Calculated properties

At the DFT (r2SCAN) level, half-Heusler DyPdBi shows a theoretical density of 10.69 g/cm³ and a decomposition energy (negative if stable) of -148 meV per atom.
When UO2Cl2 (Pnma) is measured, the density is 5.43 g/cm³. According to r2SCAN+rVV10, UO2Cl2 (space group #62) has a theoretical density of 5.47 g/cm³, a decomposition energy (negative if stable) of -82 meV per atom and a cohesive energy per atom of 5.51 eV per atom.
At the r2SCAN+U level, NaFe11O16 (sodium iron oxide) (space group #8) shows a theoretical density of 4.83 g/cm³ and a decomposition energy (negative if stable) of 31 meV per atom.
According to r2SCAN+D4, PTeCl9 (space group #46) has a theoretical density of 2.56 g/cm³ and a decomposition energy (negative if stable) of -35 meV per atom.